Calculated properties

Ag2InTeSe4 [I-4m2] by r²SCAN -> worst-axis ρ0λ 125 ×10⁻¹⁶ Ω m²
orthorhombic Y6Mg5Ge [Cmmm, No. 65] by r²SCAN -> worst-axis ρ0λ 29.6 ×10⁻¹⁶ Ω m²
monoclinic Y2VCoSi2C [Cm, No. 8] by r²SCAN -> worst-axis ρ0λ 88.3 ×10⁻¹⁶ Ω m²
trigonal YPt2ZnGa2 [P-3m1, No. 164] by r²SCAN -> worst-axis ρ0λ 16.4 ×10⁻¹⁶ Ω m²
Y2Fe9Al8 [R-3m] by r²SCAN -> worst-axis ρ0λ 34.7 ×10⁻¹⁶ Ω m², current spin polarisation P 64 %
triclinic Mg4Ag3Ga5 [P-1, No. 2] by r²SCAN -> worst-axis ρ0λ 19.9 ×10⁻¹⁶ Ω m²
orthorhombic SrRhAl2 [Cmcm, No. 63] by r²SCAN -> worst-axis ρ0λ 37.8 ×10⁻¹⁶ Ω m²
orthorhombic PaCr2B6 [Immm, No. 71] by r²SCAN -> worst-axis ρ0λ 20.4 ×10⁻¹⁶ Ω m²
orthorhombic ZrWGe [Pnma, No. 62] by r²SCAN -> worst-axis ρ0λ 30.2 ×10⁻¹⁶ Ω m²
monoclinic Sr4IrGa [C2/c, No. 15] by r²SCAN -> worst-axis ρ0λ 73.4 ×10⁻¹⁶ Ω m²
Mg2FeIrO6 [R3] by r2SCAN+U -> worst-axis ρ0λ 596 ×10⁻¹⁶ Ω m², current spin polarisation P 100 %
NbRhPd2 [I4/mmm] by r²SCAN -> worst-axis ρ0λ 21.5 ×10⁻¹⁶ Ω m²
orthorhombic Ca2Pt2Cd [Immm, No. 71] by r²SCAN -> worst-axis ρ0λ 21.6 ×10⁻¹⁶ Ω m²
monoclinic Y2Ag3SnTe6 [C2/m, No. 12] by r2SCAN+rVV10 -> worst-axis ρ0λ 127 ×10⁻¹⁶ Ω m²
La2Au3Ge5 [Ibam] by r²SCAN -> worst-axis ρ0λ 46.6 ×10⁻¹⁶ Ω m²
rhombohedral ZnIn2Ga2 [R-3m, No. 166] by r²SCAN -> worst-axis ρ0λ 7.60 ×10⁻¹⁶ Ω m²
monoclinic La6Au2S [P21/c, No. 14] by r²SCAN -> worst-axis ρ0λ 54.0 ×10⁻¹⁶ Ω m², current spin polarisation P 4 %
orthorhombic Y6CoSn2 [Imm2, No. 44] by r²SCAN -> worst-axis ρ0λ 149 ×10⁻¹⁶ Ω m², current spin polarisation P -14 %
orthorhombic titanium diarsenide [Pnnm, No. 58] by r²SCAN -> worst-axis ρ0λ 115 ×10⁻¹⁶ Ω m²
tetragonal Pd9In2Bi [P4/mmm, No. 123] by r²SCAN -> worst-axis ρ0λ 19.0 ×10⁻¹⁶ Ω m²
monoclinic Sc6PtAs2S3 [C2/m, No. 12] by r²SCAN -> worst-axis ρ0λ 38.8 ×10⁻¹⁶ Ω m²
orthorhombic CaMg14Si [Amm2, No. 38] by r²SCAN -> worst-axis ρ0λ 19.6 ×10⁻¹⁶ Ω m²
tetragonal Ca2YSc [P4mm, No. 99] by r²SCAN -> worst-axis ρ0λ 64.1 ×10⁻¹⁶ Ω m², current spin polarisation P -30 %
orthorhombic LaPd5Ga7 [Imm2, No. 44] by r²SCAN -> worst-axis ρ0λ 36.5 ×10⁻¹⁶ Ω m²
orthorhombic WNi4Ru [Cmmm, No. 65] by r²SCAN -> worst-axis ρ0λ 10.0 ×10⁻¹⁶ Ω m²
tetragonal CoGa5 [I4/mcm, No. 140] by r²SCAN -> worst-axis ρ0λ 28.8 ×10⁻¹⁶ Ω m²
monoclinic Sr2PdBr [P21/m, No. 11] by r2SCAN+rVV10 -> worst-axis ρ0λ 75.6 ×10⁻¹⁶ Ω m²
rhombohedral CaPd4ZnSn2 [R-3m, No. 166] by r²SCAN -> worst-axis ρ0λ 14.6 ×10⁻¹⁶ Ω m²
tetragonal MgRh4Zn2In [P4/mmm, No. 123] by r²SCAN -> worst-axis ρ0λ 9.82 ×10⁻¹⁶ Ω m²
tetragonal Nb2NiZn [P4/mmm, No. 123] by r²SCAN -> worst-axis ρ0λ 16.1 ×10⁻¹⁶ Ω m²
WMnRh2 [I4/mmm] by r²SCAN -> worst-axis ρ0λ 28.1 ×10⁻¹⁶ Ω m²
tetragonal Hf2Pd9Sn [P4/mmm, No. 123] by r²SCAN -> worst-axis ρ0λ 104 ×10⁻¹⁶ Ω m²